DFT results

Formula; Theory; Vibrational entropy S_vib at T = 50 K [J/(mol K)]; Vibrational entropy S_vib at T = 100 K [J/(mol K)]; Vibrational entropy S_vib at T = 200 K [J/(mol K)]; Vibrational entropy S_vib at T = 298 K [J/(mol K)]; Vibrational entropy S_vib at T = 600 K [J/(mol K)]; Vibrational entropy S_vib at T = 1000 K [J/(mol K)]
ilmenite-type SnTiO3; r2SCAN+rVV10; 9.0; 28.5; 69.5; 104.0; 179.5; 240.5